[r2SCAN meta-GGA] TiNbC2 [R-3m]: unit cell volume (hexagonal axes, Z = 3) = 128.5 Å³
[PET-MAD-S 1.6 (machine-learned potential)] Sn2SSe [R-3m]: unit cell volume (hexagonal axes, 12 atoms) = 312.5 Å³
[PET-OMat-S (machine-learned potential)] Y3PdCu2 [P4/mmm]: conventional cell volume = 127.3 Å³, number of formula units Z = 1, volume per atom = 21.21 Å³
[DFT (PBEsol)] Li4PtO4 [I4/m]: conventional cell volume = 172.7 Å³, number of atoms in the cell = 18, volume per atom = 9.593 Å³
[DFT (PBE)] FeCo5Pt6 [Cmmm]: volume of the unit cell = 325.9 Å³, number of formula units Z = 2
[HSE06 hybrid DFT] Cu3Nb2O8 [P-1]: volume of the conventional unit cell (13 atoms) = 151.1 Å³
[r2SCAN meta-GGA] Au5Zn [R32]: unit cell volume (hexagonal axes, 18 atoms) = 306.2 Å³, volume per atom = 17.01 Å³
[r2SCAN meta-GGA] Ba3La2Y2O9 [R3]: cell volume (hexagonal axes, 48 atoms) = 885.7 Å³